First-principles data

Calculations on Mo5P4Te2 (space group R3m) with r²SCAN+D4 yield a cell volume (hexagonal axes) of 565.6 Å³, a number of formula units Z of 3 and a volume per atom of 17.14 Å³. Calculations on Ti4PtAg (space group P4/mmm) with vdW-DF3-opt1 yield a cell volume (Z = 1) of 97.57 Å³. With HSE06, we obtain for Ag3NiAl4 (space group P4/mmm) a cell volume (Z = 1) of 123.1 Å³ and a volume per atom of 15.39 Å³. With HSE06, we obtain for BaTiF6 (space group Fm-3m) a cell volume (32 atoms) of 712.0 Å³. With MS2, we obtain for fcc Sr a cell volume of 216.9 Å³, a number of atoms in the cell of 4 and a volume per atom of 54.22 Å³. Calculations on MgZn3Ti2O8 (space group C2/m) with r2SCAN yield a cell volume of 299.6 Å³ and a number of atoms in the cell of 28. With rev-vdW-DF2, we obtain for Mn2CoNiGe2 (space group P-6m2) a cell volume of 73.39 Å³ and a number of atoms in the cell of 6. With MACE-MPA-0 (machine-learned potential), we obtain for LiICl2 (space group R-3m) a cell volume (hexagonal axes) of 398.5 Å³ and a number of atoms in the cell of 12. With PBEsol, we obtain for Ba3CdO4 (space group Pm-3m) a cell volume of 151.9 Å³ and a number of formula units Z of 1. With PBE, we obtain for CoCuAl (space group P3m1) a cell volume of 37.44 Å³ and a number of formula units Z of 1. With PBEsol, we obtain for ScInSi2O7 (space group C2) a cell volume (22 atoms) of 258.1 Å³ and a volume per atom of 11.73 Å³. With r²SCAN+rVV10, we obtain for chalcopyrite BeSiN2 (space group I-42d) a cell volume of 132.6 Å³ and a number of atoms in the cell of 16. With PBEsol, we obtain for CaCuZn4 (space group P-6m2) a cell volume (Z = 1) of 97.26 Å³. With HSE06, we obtain for La8As5S3 (space group R-3m) a cell volume (hexagonal axes) of 1339 Å³ and a number of atoms in the cell of 48. Calculations on ordered Mg0.75Zn0.25O (space group P4/mmm) with r2SCAN yield a cell volume (8 atoms) of 75.28 Å³. Calculations on Nb2Mo2S7Se (space group P3m1) with PBE+D3(BJ) yield a cell volume of 218.2 Å³, a number of atoms in the cell of 12 and a volume per atom of 18.19 Å³. Calculations on ZrTaTc2 (space group Fm-3m) with r2SCAN yield a cell volume (16 atoms) of 266.9 Å³ and a volume per atom of 16.68 Å³. With HSE06, we obtain for Ni3Au2Ga2 (space group R-3m) a cell volume (hexagonal axes) of 293.0 Å³ and a number of atoms in the cell of 21. Calculations on LaLi4Ag2 (space group I4/mmm) with PBEsol yield a cell volume (14 atoms) of 259.7 Å³. With HSE06, we obtain for Ru2IrO6 (space group P-3m1) a cell volume (Z = 1) of 83.15 Å³. With r2SCAN, we obtain for CaBeTe2 (space group I-42d) a cell volume of 462.7 Å³ and a number of formula units Z of 4. Calculations on Zr2CrN (space group P-3m1) with HSE06 yield a cell volume (Z = 2) of 136.1 Å³. With r²SCAN+U+rVV10, we obtain for MnRuBr6 (space group C2) a cell volume (Z = 2) of 441.1 Å³. With HSE06, we obtain for Nb3Fe2Au (space group P4/mmm) (remark: doubtful) a cell volume of 96.90 Å³ and a number of atoms in the cell of 6.